Calculated properties

Ba2AgAu3Al4 (space group P-4m2)
functional: DFT-r2SCAN
reflectance (450 nm): 58 %
reflectance (550 nm): 62 %
reflectance (633 nm): 64 %
reflectance (650 nm): 65 %

TaNi2Zn (space group P4/mmm)
functional: DFT-r2SCAN
reflectance (450 nm): 44 %
reflectance (550 nm): 59 %
reflectance (633 nm): 61 %
reflectance (650 nm): 61 %

LuOsB4 (space group Pbam)
functional: DFT-r2SCAN
reflectance (450 nm): 41 %
reflectance (550 nm): 39 %
reflectance (633 nm): 39 %
reflectance (650 nm): 39 %

Y5Sb4As (space group I4/mmm)
functional: r2SCAN+rVV10
reflectance (450 nm): 38 %
reflectance (550 nm): 38 %
reflectance (633 nm): 38 %
reflectance (650 nm): 39 %

Ni2PtSb6 (space group P-31m)
functional: DFT-r2SCAN
reflectance (450 nm): 68 %
reflectance (550 nm): 67 %
reflectance (633 nm): 65 %
reflectance (650 nm): 65 %

La5Au3Al17 (space group I4mm)
functional: DFT-r2SCAN
reflectance (450 nm): 59 %
reflectance (550 nm): 58 %
reflectance (633 nm): 60 %
reflectance (650 nm): 60 %

SrMg2Pd3 (space group P6/mmm)
functional: DFT-r2SCAN
reflectance (450 nm): 56 %
reflectance (550 nm): 56 %
reflectance (633 nm): 70 %
reflectance (650 nm): 72 %

YCoRh2B (space group P4/mmm)
functional: DFT-r2SCAN
reflectance (450 nm): 56 %
reflectance (550 nm): 59 %
reflectance (633 nm): 54 %
reflectance (650 nm): 54 %

Mg3Ir2PdIn3 (space group P-62m)
functional: DFT-r2SCAN
reflectance (450 nm): 48 %
reflectance (550 nm): 53 %
reflectance (633 nm): 63 %
reflectance (650 nm): 65 %

BaPd5Ge2 (space group Immm)
functional: DFT-r2SCAN
reflectance (450 nm): 52 %
reflectance (550 nm): 53 %
reflectance (633 nm): 55 %
reflectance (650 nm): 55 %

Ni2GaP (space group P21/c)
functional: DFT-r2SCAN
reflectance (450 nm): 47 %
reflectance (550 nm): 53 %
reflectance (633 nm): 54 %
reflectance (650 nm): 54 %

Y2IrCu (space group P4/mmm)
functional: DFT-r2SCAN
reflectance (450 nm): 41 %
reflectance (550 nm): 44 %
reflectance (633 nm): 50 %
reflectance (650 nm): 50 %

TiAuZn4 (space group P6/mmm)
functional: DFT-r2SCAN
reflectance (450 nm): 40 %
reflectance (550 nm): 46 %
reflectance (633 nm): 49 %
reflectance (650 nm): 50 %

TaPd7 (space group I4/mmm)
functional: DFT-r2SCAN
reflectance (450 nm): 58 %
reflectance (550 nm): 63 %
reflectance (633 nm): 67 %
reflectance (650 nm): 68 %

Sc4Ir5Al (space group P4/mmm)
functional: DFT-r2SCAN
reflectance (450 nm): 37 %
reflectance (550 nm): 53 %
reflectance (633 nm): 58 %
reflectance (650 nm): 59 %

Ca3AuSi3 (space group C2/m)
functional: DFT-r2SCAN
reflectance (450 nm): 44 %
reflectance (550 nm): 42 %
reflectance (633 nm): 41 %
reflectance (650 nm): 40 %

Sc4MgPd3 (space group P4/mmm)
functional: DFT-r2SCAN
reflectance (450 nm): 33 %
reflectance (550 nm): 36 %
reflectance (633 nm): 46 %
reflectance (650 nm): 49 %

SrLaSn6 (space group P4/mmm)
functional: DFT-r2SCAN
reflectance (450 nm): 71 %
reflectance (550 nm): 77 %
reflectance (633 nm): 79 %
reflectance (650 nm): 79 %

DyMgSn (space group I4/mmm)
functional: DFT-r2SCAN
reflectance (450 nm): 43 %
reflectance (550 nm): 46 %
reflectance (633 nm): 45 %
reflectance (650 nm): 44 %

TaW (space group P4/nmm)
functional: DFT-r2SCAN
reflectance (450 nm): 52 %
reflectance (550 nm): 53 %
reflectance (633 nm): 56 %
reflectance (650 nm): 56 %

CrCo4Ni (space group P4/mmm)
functional: DFT-r2SCAN
reflectance (450 nm): 62 %
reflectance (550 nm): 63 %
reflectance (633 nm): 67 %
reflectance (650 nm): 67 %

Mg3Pt12Sn (space group P4/mmm)
functional: DFT-r2SCAN
reflectance (450 nm): 64 %
reflectance (550 nm): 64 %
reflectance (633 nm): 65 %
reflectance (650 nm): 64 %

LaTa2N4 (space group Cmcm)
functional: DFT-r2SCAN
reflectance (450 nm): 33 %
reflectance (550 nm): 32 %
reflectance (633 nm): 31 %
reflectance (650 nm): 30 %

cubic Laves phase GdNi2
functional: DFT-r2SCAN
reflectance (450 nm): 56 %
reflectance (550 nm): 57 %
reflectance (633 nm): 61 %
reflectance (650 nm): 61 %